{"formula": "sinkankasite MnAl(HPO₄)₂(OH)·6H₂O", "lab value": "density = 2.25 g/cm³ (sinkankasite, triclinic, calculated from X-ray cell)", "xc": "r2SCAN+U+rVV10", "elastic shear modulus [GPa]": 25.5, "elastic modulus (E) [GPa]": 64.3, "Poisson ratio": 0.26, "crystallographic density Dx [g/cm3]": 2.31, "hydrostatic bulk modulus [GPa]": 42.5, "AU": 0.93}
{"formula": "rhombohedral FeNb₃(PO₄)₆", "sg": "R3", "xc": "r2SCAN+U", "average Fe Bader charge [e]": 2.14, "average Nb Bader charge [e]": 3.04, "average P Bader charge [e]": 3.92, "average O Bader charge [e]": -1.45}
{"formula": "orthorhombic AlB₄As₅", "sg": "Imm2", "xc": "DFT-PBEsol", "V/N [Å3/atom]": 15.3}
{"formula": "hexagonal CuSb", "sg": "P6₃/mmc", "case": "(11-21) face", "xc": "DFT-r2SCAN", "work function [eV]": 4.53}
{"formula": "Cd2ZnTe2Se", "sg": "Cmc21", "case": "Li on Zn's site", "xc": "DFT-HSE06", "ε(0/−) − Ev [eV]": 0.06, "Ec − ε(0/−) [eV]": 1.69}
{"formula": "BaTiS4", "sg": "C2/c", "case": "(001) surface, 11.1 Å film", "xc": "DFT-r2SCAN", "E_surf [J m⁻²]": 0.29}
{"formula": "Y4Al2O9", "sg": "P21/c", "case": "Y vacancy, site 4e at 0.34 0.13 0.94, in the growth that favours it most", "xc": "r2SCAN with HSE06 band edges", "remark": "further charges may be stable", "energy of defect formation with the Fermi level at the gap centre [eV]": 2.11}
{"formula": "rhombohedral TaNbAuC", "sg": "R3m", "xc": "DFT-r2SCAN", "principal component of the electric field gradient at the tantalum site [×10²¹ V/m²]": 7.23, "Ta-site field-gradient asymmetry parameter": 0.00, "absolute value of the nuclear quadrupole coupling constant of tantalum [MHz]": 554, "highest pure quadrupole resonance frequency of tantalum [MHz]": 119, "principal component of the electric field gradient at the niobium site [×10²¹ V/m²]": 2.72, "Nb-site field-gradient asymmetry parameter": 0.00}